K3NaCr2Br9 (#164) by r2SCAN+U+rVV10 => main component V_zz of the EFG tensor at Na -0.28 ×10²¹ V/m², Na-site field-gradient asymmetry parameter 0.21, unsigned quadrupole coupling constant (QCC) of Na 0.703 MHz, highest nuclear quadrupole resonance frequency of sodium 0.354 MHz, main component V_zz of the EFG tensor at Cr -5.34 ×10²¹ V/m², Cr-site field-gradient asymmetry parameter 0.02
non-crystalline W-Y (36 at.% Y, balance W) by r2SCAN meta-GGA (remark: a learned potential made the glass; the alloy has partly unmixed) => harmonic specific heat at 100 K 0.126 J/(g K), harmonic specific heat at 150 K 0.146 J/(g K), harmonic specific heat at 200 K 0.155 J/(g K), harmonic specific heat at 250 K 0.159 J/(g K), harmonic specific heat at room temperature 0.161 J/(g K), harmonic specific heat at 400 K 0.164 J/(g K)
Sc3RuIr2Pb3 (#189) by MS-PBEl (remark: doubtful) => D(E) averaged from about 0.2 eV below to about 0.2 eV above E_F 0.468 states/eV per atom
Ca3Pt2Ga2 (#57) by r2SCAN meta-GGA => B_0 68 GPa
FeInO (P4/mmm) by r2SCAN+rVV10 => magnetic moment per atom 0.0 μ_B/atom
gamma-CuI (F-43m) by BEEF-vdW => E_form -0.2 eV/atom; vs experiment: formation enthalpy -16 kcal/mol, or -0.347 eV/atom
Ca2Rh5B2Sb (#127) by r2SCAN meta-GGA => main component V_zz of the EFG tensor at Ca 3.25 ×10²¹ V/m², Ca-site field-gradient asymmetry parameter 0.79, unsigned quadrupole coupling constant (QCC) of Ca 3.21 MHz, highest nuclear quadrupole resonance frequency of calcium 0.641 MHz, main component V_zz of the EFG tensor at B -0.43 ×10²¹ V/m², B-site field-gradient asymmetry parameter 0.77
CaLaBiTe (R3m) by r2SCAN+rVV10 => average electron effective mass 0.31 mₑ
HfTiV4 (#216) by r2SCAN meta-GGA => NN V–V separation 2.57 Å, d_NN(Hf–V) 3.02 Å, d_NN(Ti–V) 3.02 Å
TiAt2 (P-3m1), at 300 K by r2SCAN+rVV10 => intragranular κ_lat along the a axis (grain size 100 nm) 3.2 W/(m·K), single-grain lattice thermal conductivity κ_l (b axis, 100 nm grain) 3.2 W/(m·K), κ_L along c in a single 100 nm grain 0.55 W/(m·K)
SrGaF5 (C2/c) by r2SCAN meta-GGA => r.m.s. amplitude of vibration of fluorine parallel to the a axis at 298 K 0.165 Å, root-mean-square displacement of fluorine atoms along b at 298 K 0.160 Å, 298 K rms displacement ⟨u_c²⟩^(1/2) of fluorine atoms 0.150 Å
lead zirconate (#167) by r2SCAN meta-GGA (remark: has imaginary modes) => most imaginary phonon frequency -80 cm⁻¹, phonon cutoff frequency 781 cm⁻¹
HfTaC2 (#166) by r2SCAN meta-GGA => reflectivity at 450 nm 30 %, reflectivity at 550 nm 24 %, reflectivity at 633 nm 32 %, reflectivity at 650 nm 36 %
Ca6Co3FeO12 (C2) by r2SCAN+U => E_hull 11 meV atom⁻¹, crystal density 4.48 g/cc
YCoPdSi2 (#119) by r2SCAN meta-GGA => max. atomic-sphere spin moment m_s 1.36 Bohr magnetons
LaPd4Al3 (#12), -1% (0001) biaxial strain by TM => calculated E_gap 0.0 eV
TaS (R-3m) by r2SCAN+rVV10 => crystal density 9.29 g/cc, decomposition energy (negative if stable) 125 meV atom⁻¹, cohesive energy (E_coh) 6.65 eV/atom, DOS at E_F 0.25 per eV per atom; vs experiment: TaS (phase not stated): density 9.2 g/cm³
Fe2CuAl3 (#123), +0.75% [110] uniaxial strain by DFT-LDA => magnetic moment per atom 0.0 μ_B/atom
Sr-ended orthorhombic perovskite-type SrHfO3(101)/V(110) interface by r2SCAN+rVV10 (remark: this method failed a lab check: a work of adhesion's change between two substrates) => interfacial cleavage energy 1.49 J m-2, work of adhesion (limited to the metal's work of cohesion) 1.49 J m-2, equilibrium wetting angle θ_eq 119 °
Ba4Zn3 (#139) by r2SCAN+rVV10 => width of the hyperbolic frequency range 0.00 eV, interband ε_2 averaged over 800–2500 nm 30
Sc3Te4 (#65) by r2SCAN+rVV10 => density of states at the Fermi energy 0.34 per eV per atom
4H-silicon carbide, S-for-C substitution paired with a B-for-Si substitution (S_C–B_Si) by r2SCAN meta-GGA => lowest energy found relative to the nearest-neighbour configuration for defects 3.61 Å apart in charge state +1 1.41 eV
Fe2AuAl3 (#123) by r2SCAN meta-GGA => 3d-projected local density of states at the Fermi level per eV per iron atom 1.01, 5d-projected local density of states at the Fermi level per eV per gold atom 0.066, 3p-projected local density of states at the Fermi level per eV per aluminum atom 0.15
ScAlO3 perovskite (Pnma) by G0W0 from r2SCAN => calculated E_g (G0W0) 7.69 eV